compound; space group; functional; result
Fe2AgCl7; No. 15; r²SCAN+U+rVV10; "cell volume V 865.2 Å³; number of formula units Z 4; volume per atom 21.63 Å³"
Sn5PbSe6; No. 12; SOGGA11; cell volume V (Z = 2) 627.5 Å³